DFT results

At the r2SCAN+rVV10 level, Ag3PmTe3 (space group No. 148) shows a volume of 27.8 Å3/atom.
According to r2SCAN with HSE06 band edges, zirconium at the lutetium position in Lu4Ba3O9 (space group No. 146) (3a site (0, 0, 0.3), most favorable growth conditions for the defect) (remark: further charges may be stable) has a defect formation enthalpy with the Fermi energy at midgap of -1.18 eV.
According to r2SCAN, AgPd2Sr2 (space group No. 71) has a width of the energy range where the principal components of Re ε differ in sign of 0.00 eV and a mean imaginary part of the interband dielectric function from 800 to 2500 nm of 20.
At the PET-OMAD-S (machine-learned potential) level, Pb3Ba (space group No. 166) shows a heat of formation of -0.41 eV atom⁻¹. Experiment gives Pb3Ba (R-3m) a formation enthalpy of -176 kJ/mol, or -0.456 eV/atom.
According to PBEsol, PdTaS2 (space group No. 166) has an electrical resistivity at 300 K of 39.5 μΩ cm.
According to HSE06, Hg substituting for In in In4Ga3AlSe8 (space group P-42m) (1 in 8) has an electronic DOS in a window of about ±0.4 eV centered on the Fermi energy of 0.160 states/eV per atom.
According to r2SCAN, CdMgO2 (space group No. 160) has a high-frequency dielectric constant of 3.99, an ionic dielectric constant ε_ion of 3.69, an optical index n of 2.00, a birefringence magnitude of 0.006, a below-gap reflectance of 0.111 and an αel of 6.65 Å³ per formula unit.
At the r2SCAN level, AuNi2Mg2Sc5 (space group No. 127) shows a L* value of 76, a CIE a* of 2, a CIELAB b* of -1 and a CIELAB chroma of 2.
According to r2SCAN+rVV10, Y3Bi2Te (space group P-3m1) has a mean imaginary part of the interband dielectric function from 800 to 2500 nm of 2.7.
At the r2SCAN level, Cr4AlZnS8 (space group No. 216) (T = 600 K) (remark: metallic, and in good metals electrons carry most of the heat; the lattice part leaves out scattering by electrons, so may be too high) shows a lattice thermal conductivity κL of 6.1 W/(m K), a κ_lat without phonon-isotope scattering of 6.2 W/(m K), a phonon thermal conductivity for a grain size of 100 nm of 3.6 W/(m K), a phonon thermal diffusivity Dph of 2.7 mm²/s, an isochoric volumetric heat capacity of 2.24 MJ/(m³ K) and a heat-capacity-weighted phonon–phonon linewidth in per cent of frequency of 2.1.
At the r2SCAN level, HgMn(SeCN)4 (space group I-4) shows an energy above the ground-state hull of 329 meV/atom, a cohesive energy Ec of 4.39 eV atom⁻¹, a ρ_calc of 3.54 g cm⁻³ and a formation energy with SOC of 0.142 eV atom⁻¹.
At the r2SCAN level, ZnTi4Hf (space group No. 123) shows a modulus of elasticity in shear of 46.7 GPa, a Young's modulus of 123 GPa, a Poisson's ratio of 0.32, a ρ_calc of 6.86 g cm⁻³, a B of 114 GPa and a Ranganathan–Ostoja-Starzewski anisotropy index of 2.3.
At the r2SCAN level, Ga5Zn3Ba2 (space group No. 115) shows a bulk modulus of 52 GPa.
At the r2SCAN level, Y4ZnPSe2 (space group P2/m) shows a R at λ = 450 nm of 30 %, a R at λ = 550 nm of 30 %, a R at λ = 633 nm of 34 % and a R at λ = 650 nm of 36 %.
At the r2SCAN+rVV10 level, MgBa2Br6 (space group No. 14) shows a magnetic moment of 0.00 μB per atom.
According to r2SCAN+rVV10, C2H5AgN2O5 (space group No. 14) has an energy separation ΔE to the next valence band of 0.00 eV.
According to r2SCAN, AuEr2 (space group No. 62) has a width of the energy range where the principal components of Re ε differ in sign of 0.00 eV and a mean imaginary part of the interband dielectric function from 800 to 2500 nm of 27.
At the r2SCAN level, CuMgCa2Ba (space group No. 123) shows a number of electrons in occupied 5p states per Ba atom of 6.0, a barycentre of the filled part of the Ba 5p band referenced to the Fermi energy of -14.56 eV, a number of electrons in occupied 3d states per Cu atom of 9.9 and a barycentre of the filled part of the Cu 3d band referenced to the Fermi energy of -3.18 eV.
At the LDA (VWN) level, TaPbNO2 (space group No. 123) (at the lattice parameters of BaTaNO2) (remark: doubtful) shows a me* of 0.47 m_0.
At the PBEsol+SOC level, AlB2-type NbB2 (space group P6/mmm) (-0.8% biaxial strain in the (10-10) plane) shows an electronic DOS in a window of about ±0.2 eV centered on the Fermi energy of 0.324 states/eV per atom, an average electron speed at the Fermi level of 8.443 10⁵ m/s, a strain energy per atom of 2.461 meV/atom and a ⟨σ∥⟩ (tension positive) of -5.459 GPa.
At the SevenNet-0 (machine-learned potential) level, ZnHg3S3Te (space group No. 6) shows a heat of formation of -0.26 eV atom⁻¹.
At the optB88-vdW level, Zr2HfBa3O9 (space group No. 164) shows a calculated energy gap of 3.40 eV.
At the r2SCAN shifted to the HSE06 gap with spin–orbit coupling level, RbBi3O4Cl2 (space group Amm2) shows a n∞ of 2.13, a high-frequency dielectric constant of 4.54, a refractive index n (λ = 589 nm) of 2.22, a long-wavelength refractive-index anisotropy of 0.179, an optical anisotropy Δn (589 nm) of 0.210 and an Abbe coefficient of 17.
At the r2SCAN+rVV10 level, a P63/mcm Ti5Si3 (10-10)/P42/nmc HfO2 (100) stack, lattice match 2 shows a shortest film–substrate distance of 1.99 Å and an interfacial dipole energy of 1.69 eV.